* HfZrB4 (space group P6/mmm): DFT-r2SCAN crystal density 8.58 g/cm³, formation energy with respect to competing phases -1 meV atom⁻¹, cohesive energy 7.21 eV/atom, N(E_F) 0.09 per eV per atom
* La2Bi4O9 (space group No. 5): DFT-r2SCAN crystal density 8.25 g/cm³, formation energy with respect to competing phases 58 meV atom⁻¹, cohesive energy 4.92 eV/atom
* C15 CaIr2: DFT-r2SCAN crystal density 13.21 g/cm³, formation energy with respect to competing phases 21 meV atom⁻¹, cohesive energy 5.97 eV/atom, N(E_F) 0.61 per eV per atom
* Al2Ge2O7 (space group C2/c): DFT-r2SCAN crystal density 4.10 g/cm³, formation energy with respect to competing phases 28 meV atom⁻¹, cohesive energy 5.64 eV/atom